compound, symmetry, functional, result
VMo2Se2Te4, P3m1, HSE06, total spin moment per formula unit 1.07 μB
Sr(OH)2, Pnma, HSE06+D3, net moment per formula unit 0.00 μB
cubic Ir4Ca3Si4, "I-43m, no. 217", r²SCAN, magnetic moment per formula unit 0.00 μB
rhombohedral AlCdAsSe, "R3m, no. 160", HSE06+D3, M_tot 0.00 μB per formula unit